r²SCAN gives Mg2OsH6 (Fm-3m) a conduction-band density-of-states effective mass of 2.8 m₀, an effective DOS Nc (T = 300 K) of 1.2e+20 cm^-3, a ΔE to next CB of 2.58 eV, a valence-band hole effective mass of 5.1 m₀, a m*_DOS,h of 26 m₀ and an effective density of states at the valence band edge at 300 K of 3.3e+21 cm^-3.
r2SCAN+rVV10 predicts that NpHBr6 (C2/m) has a conduction-band density-of-states effective mass of 13 m₀, an effective DOS Nc (T = 300 K) of 1.1e+21 cm^-3, a splitting between the lowest CB and the next like-spin CB of 0.00 eV, a valence-band hole effective mass of 2.2 m₀, a m*_DOS,h of 3.0 m₀ and an effective density of states at the valence band edge at 300 K of 1.3e+20 cm^-3.
r2SCAN+rVV10 predicts that LiNpBr5 (C2/c) has a conduction-band density-of-states effective mass of 12 m₀, an effective DOS Nc (T = 300 K) of 1.1e+21 cm^-3, a splitting between the lowest CB and the next like-spin CB of 0.01 eV, a valence-band hole effective mass of 15 m₀, a m*_DOS,h of 7.9 m₀ and an effective density of states at the valence band edge at 300 K of 5.6e+20 cm^-3.
r2SCAN+rVV10 predicts that C2H8Cl6CuNZr (P21/c) has a conduction-band density-of-states effective mass of 13 m₀, an effective DOS Nc (T = 300 K) of 1.2e+21 cm^-3, a ΔE to next CB of 0.00 eV, a valence-band hole effective mass of 26 m₀, a m*_DOS,h of 18 m₀ and an effective density of states at the valence band edge at 300 K of 1.9e+21 cm^-3.
r2SCAN+rVV10 gives UBrClF (R3m) a conduction-band density-of-states effective mass of 3.0 m₀, an effective DOS Nc (T = 300 K) of 1.3e+20 cm^-3, a splitting between the lowest CB and the next like-spin CB of 0.02 eV, a m*_DOS,h of 37 m₀, an effective density of states at the valence band edge at 300 K of 5.7e+21 cm^-3 and a spacing between the uppermost valence band and the next one of like spin of 0.00 eV.
r²SCAN predicts that CePdF6 (P-31c) has a conduction-band density-of-states effective mass of 46 m₀, an effective DOS Nc (T = 300 K) of 7.9e+21 cm^-3, a splitting between the lowest CB and the next like-spin CB of 0.00 eV, a valence-band hole effective mass of 13 m₀, a m*_DOS,h of 14 m₀ and an effective density of states at the valence band edge at 300 K of 1.3e+21 cm^-3.
r²SCAN gives BaCu(CO3)F2 (P6_3/m) a conduction-band density-of-states effective mass of 11 m₀, an effective DOS Nc (T = 300 K) of 9.7e+20 cm^-3, a splitting between the lowest CB and the next like-spin CB of 0.00 eV, an energy distance to the bottom of the conduction band of opposite spin of 3.85 eV, a valence-band hole effective mass of 2.7 m₀ and a m*_DOS,h of 7.5 m₀.
r2SCAN+rVV10 predicts that LiPuI3 (P21/m) has a conduction-band density-of-states effective mass of 11 m₀, an effective DOS Nc (T = 300 K) of 8.9e+20 cm^-3, a splitting between the lowest CB and the next like-spin CB of 0.00 eV, an energy distance to the bottom of the conduction band of opposite spin of 0.90 eV, a valence-band hole effective mass of 2.3 m₀ and a m*_DOS,h of 2.2 m₀.
r²SCAN predicts that Cm4Se7S (P1) has a conduction-band density-of-states effective mass of 0.44 m₀, an effective DOS Nc (T = 300 K) of 7.3e+18 cm^-3, a splitting between the lowest CB and the next like-spin CB of 0.29 eV, a valence-band hole effective mass of 0.24 m₀, a m*_DOS,h of 1.4 m₀ and an effective density of states at the valence band edge at 300 K of 4.2e+19 cm^-3.
r2SCAN+rVV10 predicts that Sr3AcSb2N (Immm) has a conduction-band density-of-states effective mass of 0.35 m₀, an effective DOS Nc (T = 300 K) of 5.3e+18 cm^-3, a ΔE to next CB of 0.52 eV, a valence-band hole effective mass of 0.54 m₀, a m*_DOS,h of 1.8 m₀ and an effective density of states at the valence band edge at 300 K of 6.2e+19 cm^-3.
r²SCAN predicts that Rb4MgPu3O12 (Im-3m) has a conduction-band density-of-states effective mass of 8.5 m₀, an effective DOS Nc (T = 300 K) of 6.2e+20 cm^-3, a splitting between the lowest CB and the next like-spin CB of 0.00 eV, an energy distance to the bottom of the conduction band of opposite spin of 1.12 eV, a valence-band hole effective mass of 1.3 m₀ and a m*_DOS,h of 1.2 m₀.
r2SCAN+U gives Na4ZnFeO6 (C2) a conduction-band density-of-states effective mass of 15 m₀, an effective DOS Nc (T = 300 K) of 1.5e+21 cm^-3, a splitting between the lowest CB and the next like-spin CB of 1.01 eV, a valence-band hole effective mass of 29 m₀, a m*_DOS,h of 20 m₀ and an effective density of states at the valence band edge at 300 K of 2.3e+21 cm^-3.